crystal	space group	method	result
KAmNb$_{4}$O$_{12}$	Amm2	r²SCAN	electron effective mass along the a axis 5.1 m_0; electron effective mass along c 20 m_0; electron effective mass along b 21 m_0
InSnSe$_{3}$	P$\bar{3}$1m	r²SCAN+rVV10	conduction-band effective mass parallel to the ab plane 0.11 m_0; electron effective mass along c 0.20 m_0
HfP$_{2}$O$_{7}$	Pnnm	r²SCAN	electron effective mass along b 0.73 m_0; electron effective mass along c 0.80 m_0; electron effective mass along the a axis 1.1 m_0
SrCuF$_{5}$	C2/c	r²SCAN	electron effective mass along c 1.4 m_0; electron effective mass along b 13 m_0
RbCuIrBr$_{6}$	C2	r²SCAN+rVV10	m$_{n}$* at 5° to the bc-plane normal 5.8 m_0; electron effective mass in a direction tilted 5 degrees from the c axis 12 m_0; electron effective mass along b 18 m_0
GaHTe	Cm	r²SCAN+rVV10	electron effective mass along b 0.26 m_0; electron effective mass along the a axis 0.32 m_0; conduction-band effective mass normal to the (001) plane 4.9 m_0
SrRe$_{2}$O$_{8}$	P$\bar{3}$m1	r²SCAN+rVV10	conduction-band effective mass parallel to the ab plane 1.8 m_0; electron effective mass along c 2.4 m_0
K$_{4}$Au$_{2}$BiSb	Amm2	r²SCAN+rVV10	electron effective mass along the a axis 0.17 m_0; electron effective mass along b 0.66 m_0; electron effective mass along c 0.81 m_0
RbBaCuCl4	P21/m	r²SCAN+rVV10	electron effective mass along b 0.43 m_0; electron effective mass in a direction tilted 8 degrees from the c axis 0.44 m_0; m$_{n}$* at 8° to the bc-plane normal 0.54 m_0
Fr$_{4}$KP$_{4}$	Cm	r²SCAN+rVV10	electron effective mass in a direction tilted 6 degrees from the c axis 0.45 m_0; electron effective mass along b 3.0 m_0; m$_{n}$* at 6° to the bc-plane normal 5.8 m_0
NaSrInBr$_{4}$	Imma	r²SCAN+rVV10	electron effective mass along the a axis 1.1 m_0; electron effective mass along b 1.4 m_0; electron effective mass along c 1.8 m_0
InSnBr$_{2}$Cl	Imm2	r²SCAN+rVV10	electron effective mass along c 0.11 m_0; electron effective mass along the a axis 0.49 m_0; electron effective mass along b 1.9 m_0